DFT results

PdNi3Au3In5 intermetallic [P3m1, trigonal]
functional: HSE06
conventional cell volume (Z = 1): 229.5 Å³

InSc2AlO6 (indium scandium aluminum oxide) [R3, rhombohedral]
functional: SevenNet-l3i5 (machine-learned potential)
conventional cell volume (hexagonal axes): 340.4 Å³
number of atoms in the cell: 30
volume per atom: 11.35 Å³

zincblende HfC [F-43m, cubic]
functional: PBE
conventional cell volume: 129.2 Å³
number of formula units Z: 4

CsCl2 (cesium chloride) [I4/mmm, tetragonal]
functional: PET-OMat-S+D3(BJ) (machine-learned potential)
conventional cell volume: 459.8 Å³
number of atoms in the cell: 12